Computed values

amorphous As27Te73; r²SCAN+rVV10 (remark: a learned potential made the glass); ε_∞ 16.7; static dielectric constant (electronic + ionic) 34.4
amorphous indium gallium zinc oxide (Ga/(In+Ga+Zn) = 0.33, Zn/(In+Ga+Zn) = 0.27); r²SCAN+rVV10 (remark: a learned potential made the glass); ε_∞ 4.10; static dielectric constant (electronic + ionic) 13.6
a-Si0.76La0.24Ox; r²SCAN+rVV10 (remark: a learned potential made the glass); ε_∞ 2.65; static dielectric constant (electronic + ionic) 7.62
a-In0.47Hf0.27Sn0.19W0.07Ox; r²SCAN+rVV10 (remark: a learned potential made the glass); ε_∞ 4.32; static dielectric constant (electronic + ionic) 17.2
a-Si0.71La0.19Sr0.1Ox; r²SCAN+rVV10 (remark: a learned potential made the glass); ε_∞ 2.66; static dielectric constant (electronic + ionic) 7.97
a-ScYOx (Sc:Y = 50:50); r²SCAN+rVV10 (remark: a learned potential made the glass); ε_∞ 4.08; static dielectric constant (electronic + ionic) 19.7
amorphous La61Hf39 oxide; r²SCAN+rVV10 (remark: a learned potential made the glass); ε_∞ 4.26; static dielectric constant (electronic + ionic) 24.4
a-B0.55Si0.24Y0.21Ox; r²SCAN+rVV10 (remark: a learned potential made the glass); ε_∞ 2.65; static dielectric constant (electronic + ionic) 6.80
a-TeO2-B2O3 (molar ratio 70:30); r²SCAN+rVV10 (remark: a learned potential made the glass); ε_∞ 3.75; static dielectric constant (electronic + ionic) 14.6
a-SiTiZrOx (Si:Ti:Zr = 50:25:25); r²SCAN+rVV10 (remark: a learned potential made the glass); ε_∞ 3.22; static dielectric constant (electronic + ionic) 9.40
amorphous silicon lanthanum aluminum oxynitride (Si0.69La0.21Al0.1O0.738N0.738); r²SCAN+rVV10 (remark: a learned potential made the glass); ε_∞ 3.68; static dielectric constant (electronic + ionic) 11.6
amorphous Al80La20 oxide; r²SCAN+rVV10 (remark: a learned potential made the glass); ε_∞ 3.11; static dielectric constant (electronic + ionic) 12.0
a-Al0.42Y0.33Hf0.25Ox; r²SCAN+rVV10 (remark: a learned potential made the glass); ε_∞ 3.63; static dielectric constant (electronic + ionic) 15.0
amorphous Si63Al15Sr12Li10 oxide; r²SCAN+rVV10 (remark: a learned potential made the glass); ε_∞ 2.32; static dielectric constant (electronic + ionic) 5.89